Computed values

DFT (r2SCAN) predicts that LaMg$_{2}$Si$_{2}$ (P4/mmm) has an E$_{f}$ of -0.53 eV per atom.